First-principles data

DFT-r2SCAN gives tetragonal Al2CO [I-42d] an average net Bader charge per Al atom of 2.42 e, an average net Bader charge per C atom of -3.03 e and an average net Bader charge per O atom of -1.81 e.
r2SCAN+rVV10 gives tetragonal Zr6Ba2BCl17 [I4/m] an average phonon frequency of the Ba atoms of 65 cm-1, an average phonon frequency of the Zr atoms of 196 cm-1, an average phonon frequency of the B atoms of 622 cm-1 and an average phonon frequency of the Cl atoms of 184 cm-1.
r2SCAN+U predicts that tetragonal VTlCl2F [P4/mmm] has a separation of the two highest valence bands in the VBM spin channel of 0.00 eV.
DFT-r2SCAN predicts that Fe2Al3 [I4/mmm] has a magnetic moment per atom of 0.00 μB per atom.
DFT-r2SCAN gives tetragonal Bi2AgSc [P4/mmm] an electronic DOS at the Fermi energy of 0.54 per eV per atom.
r2SCAN+U predicts that T′-type Ni2La3O6 has a ⟨ω_ph⟩ of 269 cm-1, a Debye temperature θ_D from the average phonon frequency of 516 K, a maximum phonon gap width Δω_max of 0 cm-1, an E_ZPE of 50.0 meV/atom and a specific heat capacity at constant volume c_V (T = 298 K) of 0.371 J g⁻¹ K⁻¹.
DFT-HSE06 gives the (Al_Zr–N_O) defect complex in monoclinic ZrO2 (remark: Al_Zr–N_O(+6) has rearranged away from the named sites; Al_Zr–N_O(+6) may not be converged; the host may rearrange around Al_Zr(+1)) a binding energy ((Al_Zr-N_O)[6+] formed from Al_Zr[+] + N_O[5+], positive means attraction) of 3.39 eV.
DFT-r2SCAN gives monoclinic PaMn2Li3Se6 [C2/m] a volume per atom of 21.1 A^3/atom.
r2SCAN+rVV10 gives orthorhombic Sn2Te3(101) surface [Pnma] (remark: perhaps lowered by a distortion) a specific surface energy of 0.31 J m-2.
r2SCAN+U gives monoclinic FeCo7Ca4Sr4O24 [Cm] a ΔE_f of -1.91 eV/atom.
DFT-r2SCAN predicts that tetragonal Cu4Nb5Si4 [I4/m] has an unscreened plasma frequency of 2.49 eV, an rms band velocity at the Fermi level of 3.53 ×10⁵ m/s, an electrical resistivity times electron MFP of 28.8 ×10⁻¹⁶ Ω m², a minimum plasma frequency of 2.35 eV, a Drude plasma energy (maximum over directions) of 2.76 eV and a ρλ along the most favorable axis of 24.1 ×10⁻¹⁶ Ω m².
DFT-r2SCAN gives rhombohedral InScO3 [R-3] an average phonon frequency of the Sc atoms of 286 cm-1, an average phonon frequency of the In atoms of 173 cm-1 and an average phonon frequency of the O atoms of 423 cm-1.
DFT-r2SCAN gives MgCdO2 [R3m] a Raman shift Δν̃ of the most intense peak of 88 cm-1, a percent of the area under the Raman spectrum due to the strongest band of 58, an absolute Raman efficiency of the dominant peak of 280 ×10⁻⁹ per cm per sr, a Raman efficiency summed over all modes of 470 ×10⁻⁹ per cm per sr and an average high-frequency dielectric constant ε_∞ of 3.99.
r2SCAN+rVV10 gives BiCuTe2 [Pnma] a C44 of 23.9 GPa, a C55 of 16.5 GPa and a C66 of 19.1 GPa.
DFT-r2SCAN gives orthorhombic Pd2NiAs2 [Ibam] an interband part of Im ε(ω) at a photon energy of 0.5 eV of 44, an interband part of Im ε(ω) at a photon energy of 0.75 eV of 42, an interband part of Im ε(ω) at a photon energy of 1 eV of 37, an interband part of Im ε(ω) at a photon energy of 1.25 eV of 35, an interband part of Im ε(ω) at a photon energy of 1.5 eV of 31 and an interband part of Im ε(ω) at a photon energy of 2 eV of 23.
DFT-HSE06 gives MgLu2HfO6 [R-3] a lowest optical-branch frequency at the BZ center (negative for an imaginary mode) of 112.0 cm-1.